First-principles data

We ran r2SCAN on Hf3In2Li2Os2 (space group I4/mmm, #139) and found that its density is 11.54 g/cm^3, its energy relative to competing phases is 50 meV/atom, its E_coh is 5.28 eV/atom and its total density of states (TDOS) at EF is 0.38 per eV per atom.